- TiW2Ru5B2 (space group P4/mbm): r2SCAN average Bader volume of Ti 8.5 Å^3, average Bader volume of W 14.2 Å^3, average Bader volume of Ru 15.1 Å^3, average Bader volume of B 6.7 Å^3
- Mg3Cu4Al2 (space group C2/m): r2SCAN average Bader volume of Mg 6.6 Å^3, average Bader volume of Cu 24.6 Å^3, average Bader volume of Al 13.4 Å^3
- LaAg3(CN)6·3H2O (space group P6_3/mcm): r2SCAN+rVV10 average Bader volume of Ag 22.4 Å^3, average Bader volume of La 17.7 Å^3, average Bader volume of C 12.5 Å^3, average Bader volume of O 17.3 Å^3, average Bader volume of N 19.3 Å^3, average Bader volume of H 2.0 Å^3
- AgPdMg2 (space group P4/mmm): r2SCAN average Bader volume of Mg 5.9 Å^3, average Bader volume of Pd 28.0 Å^3, average Bader volume of Ag 27.8 Å^3
- Pd3Ag2Au3 (space group Immm): r2SCAN average Bader volume of Pd 15.6 Å^3, average Bader volume of Ag 15.4 Å^3, average Bader volume of Au 17.8 Å^3
- EuCsSiS4 (space group P2_12_12_1): r2SCAN+rVV10 average Bader volume of Cs 38.4 Å^3, average Bader volume of Eu 18.0 Å^3, average Bader volume of Si 5.4 Å^3, average Bader volume of S 32.4 Å^3
- TaMn3Na4S8 (space group R-3m): r2SCAN average Bader volume of Na 9.0 Å^3, average Bader volume of Mn 11.0 Å^3, average Bader volume of Ta 12.1 Å^3, average Bader volume of S 28.2 Å^3
- Sr2YSe3 (space group P-3m1): r2SCAN+rVV10 average Bader volume of Sr 19.0 Å^3, average Bader volume of Y 16.7 Å^3, average Bader volume of Se 37.0 Å^3